{"formula": "MnPd2", "sg": "Pnma", "case": "(100) surface, ending in Pd over MnPd", "xc": "r2SCAN", "average surface stress (f_xx + f_yy)/2 (positive in tension) [N/m]": 1.1}
{"formula": "scandium silicide (Sc5Si3)", "sg": "P63/mcm", "case": "(0001) surface plane, top layer a half-occupied layer of Sc, then Sc3Si3", "xc": "r2SCAN", "average surface stress (f_xx + f_yy)/2 (positive in tension) [N/m]": 0.0}
{"formula": "intermetallic Mn3Co4Al", "sg": "I4/mmm", "case": "(114) surface plane, top layer Mn3Co4Al, then Mn3Co4Al", "xc": "r2SCAN", "average surface stress (f_xx + f_yy)/2 (positive in tension) [N/m]": -1.0}
{"formula": "magnesium cadmium zinc selenide (Mg2CdZnSe4)", "sg": "I-42m", "case": "(102) surface plane, top layer Mg2CdZnSe4, then Mg2CdZnSe4", "xc": "r2SCAN+rVV10", "average surface stress (f_xx + f_yy)/2 (positive in tension) [N/m]": 0.2}
{"formula": "NaNd3GeS7", "sg": "P63", "case": "(10-10) surface, ending in half a plane of Na over S", "xc": "r2SCAN", "remark": "4f levels left out", "average surface stress (f_xx + f_yy)/2 (positive in tension) [N/m]": 0.7}
{"formula": "intermetallic NdNi2Sn2", "sg": "P4/nmm", "case": "(101) surface plane, top layer Nd, then NiSn", "xc": "r2SCAN", "average surface stress (f_xx + f_yy)/2 (positive in tension) [N/m]": 1.6}
{"formula": "intermetallic CoGa4", "sg": "R-3m", "case": "(01-12) surface plane, top layer 2 Ga, then Co", "xc": "r2SCAN", "average surface stress (f_xx + f_yy)/2 (positive in tension) [N/m]": -0.1}
{"formula": "Cu2FeSnS4", "sg": "P-42m", "case": "(001) surface, ending in half a plane of Cu over 2 S", "xc": "r2SCAN", "average surface stress (f_xx + f_yy)/2 (positive in tension) [N/m]": -0.1}
{"formula": "BiIn2S4", "sg": "Imma", "case": "(101) surface, ending in half a plane of In over In and 4 S", "xc": "r2SCAN+rVV10", "average surface stress (f_xx + f_yy)/2 (positive in tension) [N/m]": 1.5}
{"formula": "niobium nitride (Nb5N6)", "sg": "P63/mcm", "case": "(10-12) surface plane, top layer N, then Nb, N and Nb", "xc": "r2SCAN", "average surface stress (f_xx + f_yy)/2 (positive in tension) [N/m]": 0.5}
{"formula": "intermetallic WAl12", "sg": "Im-3", "case": "(110) surface plane, top layer a half-occupied layer of Al, then 2 Al and 2 Al", "xc": "r2SCAN", "average surface stress (f_xx + f_yy)/2 (positive in tension) [N/m]": -0.4}
{"formula": "silver chromium fluoride (AgCrF4)", "sg": "P21/c", "case": "(10-1) surface plane, top layer F, then F and AgCr", "xc": "r2SCAN+U", "average surface stress (f_xx + f_yy)/2 (positive in tension) [N/m]": 0.6}